Simulation summary

compound & space group & case & experimental value & theory & remark & result \\
\hline
ScInN$_2$ & R-3m & - & - & vdW-DF2 & doubtful & orientationally averaged effective hole mass (harmonic average) 0.463 m_e \\
Si: the Si(001) surface with 1 Ge and 2 Si added, structure d14b3b & - & - & - & PBEsol & - & total energy change from the initial state -0.44 eV \\
Na$_2$TaVO$_6$ & R3 & - & - & a switching path (energies and Berry phases in r2SCAN) & - & theoretical polarization switching field 7.3 MV/cm \\
AlB2-type YB$_2$ & P6/mmm & uniaxial strain ε = +2% along [11-20] & - & MACE-MPA-0 (machine-learned potential) & without LO-TO splitting & top zone-centre optical mode 601 cm^-1 \\
MoPt2-type VPt$_2$ & - & - & - & r2SCAN meta-GGA & - & max. atomic moment 1.10 μ_B; saturation magnetization 0.00 T; absolute DOS spin polarization at E$_F$ 0.0 %; energy of the lowest non-ferromagnetic order relative to the ferromagnetic state -49 meV per magnetic atom \\
ThNCl & P4/nmm & temperature: 300 & - & DFT (PBEsol) & - & phonon thermal conductivity κ$_{ph}$ in the best heat-conducting direction at 300 K (Boltzmann transport, PBEsol functional) 10.83 W m-1 K-1; smallest principal value of the PBEsol lattice thermal conductivity tensor at 300 K 1.99 W m-1 K-1; lattice thermal conductivity anisotropy ratio (max/min) at 300 K in PBEsol 5.5; average κ$_L$ at 300 K without isotope scattering (PBEsol, phonon BTE) 7.95 W m-1 K-1; phonon ⟨Γ/ω⟩ at 300 K (PBEsol, BTE) 1.7 %; MFP above which phonons contribute half of κ$_L$ at 300 K from the Boltzmann transport equation with PBEsol 15.5 nm \\
Ta$_2$Si & I4/mcm & - & formation enthalpy -30 kcal/mol (298 K) & r2SCAN meta-GGA & - & ΔE$_f$ -0.60 eV per atom \\
zinc blende GaAs & - & uniaxial strain ε = -1.2% along [110] & - & PET-OMAD-S (machine-learned potential) & - & lowest Γ-point phonon frequency excluding acoustic modes (imaginary reported as negative) 256.4 cm^-1 \\
VSbO$_4$ & Cc & - & - & r2SCAN+rVV10 & - & frequency of the lowest Γ-point optical mode 74 cm^-1; highest Γ-point phonon frequency including LO–TO splitting 935 cm^-1; mean wavenumber of the polar vibrational modes 118 cm^-1 \\
Rb$_2$LuYO$_4$ & Pmma & - & - & HSE06 hybrid DFT & - & calculated energy band gap 5.27 eV \\
Ta2Mo2Fe3 & P6/mmm & - & - & r2SCAN meta-GGA & - & max. atomic moment 2.29 μ_B; saturation magnetization 0.00 T; absolute DOS spin polarization at E$_F$ 0.0 %; energy of the lowest non-ferromagnetic order relative to the ferromagnetic state -33.2 meV per magnetic atom \\
Ca$_2$AgO$_3$ & Immm & - & - & r2SCAN meta-GGA & - & density 4.78 g/cm^3; decomposition energy ΔE$_d$ (compound minus competing phases) 96 meV per atom; cohesive energy per atom 4.73 eV per atom; total density of states (TDOS) at E$_F$ 0.10 per eV per atom \\